{"compound": "Y3Ni2Cu9", "space_group": "Immm", "method": "r²SCAN", "energy above the hull (EAH) [meV per atom]": 44, "crystal binding energy relative to isolated atoms [eV/atom]": 4.24, "Fermi-level density of states [per eV per atom]": 0.46, "bare linear specific-heat coefficient γ_b [mJ/(mol K²)]": 15.0, "mass density [g/cm3]": 7.48}
{"compound": "Pd7Cu", "space_group": "Fm-3m", "method": "r²SCAN", "isochoric heat capacity C_V at T = 50 K [J/(mol K)]": 64.8, "isochoric heat capacity C_V at T = 100 K [J/(mol K)]": 140.0, "isochoric heat capacity C_V at T = 200 K [J/(mol K)]": 181.6, "isochoric heat capacity C_V at T = 298 K [J/(mol K)]": 191.2, "isochoric heat capacity C_V at T = 600 K [J/(mol K)]": 197.6, "isochoric heat capacity C_V at T = 1000 K [J/(mol K)]": 198.4}
{"compound": "TiTaTe4", "space_group": "C2/m", "method": "r2SCAN+rVV10", "energy above the hull (EAH) [meV per atom]": 18, "crystal binding energy relative to isolated atoms [eV/atom]": 4.49, "Fermi-level density of states [per eV per atom]": 0.53, "bare linear specific-heat coefficient γ_b [mJ/(mol K²)]": 7.56, "mass density [g/cm3]": 7.46, "formation energy with SOC [eV/atom]": -0.607}
{"compound": "SrNbAsO2", "space_group": "P4/mmm", "method": "PBEsol+DMFT", "Sommerfeld coefficient γ [mJ/(mol K²)]": 0.335}
{"compound": "BaRhPt2In4", "space_group": "R-3m", "method": "r²SCAN", "energy above the hull (EAH) [meV per atom]": 91, "crystal binding energy relative to isolated atoms [eV/atom]": 4.17, "Fermi-level density of states [per eV per atom]": 0.48, "bare linear specific-heat coefficient γ_b [mJ/(mol K²)]": 9.04, "mass density [g/cm3]": 9.78, "formation energy with SOC [eV/atom]": -0.595}
{"compound": "YCo2B2", "space_group": "I4/mmm", "system": "with the lattice vectors of YCo2P2", "method": "PBEsol+DMFT", "Sommerfeld coefficient γ [mJ/(mol K²)]": 10.500}
{"compound": "TiWRh6", "space_group": "P-6m2", "method": "r²SCAN", "energy above the hull (EAH) [meV per atom]": 0.0, "crystal binding energy relative to isolated atoms [eV/atom]": 6.15, "Fermi-level density of states [per eV per atom]": 0.63, "bare linear specific-heat coefficient γ_b [mJ/(mol K²)]": 11.84, "mass density [g/cm3]": 12.61, "formation energy with SOC [eV/atom]": -0.480}
{"compound": "TiAuAl", "space_group": "F-43m", "method": "PET-OMAD-S (machine-learned potential)", "lowest optical-branch frequency at the BZ center (negative for an imaginary mode) [cm⁻¹]": 227.5, "α_V/3 (300 K) [ppm/K]": 5.728, "average Grüneisen parameter at 300 K": 1.091, "C_p(300 K) [J/(mol K)]": 68.58, "298.15 K entropy [J/(mol K)]": 86.91}